The (0001) surface of CuGeAsS (R3m) was studied in BEEF-vdW, on RPBE's structures, where its E_ads of COOH (BEEF-vdW) equals 0.15 eV, its COOH adsorption energy minus HCOO adsorption energy using the BEEF-vdW functional equals 0.64 eV and its E_ads of HCOO (BEEF-vdW) equals -0.48 eV.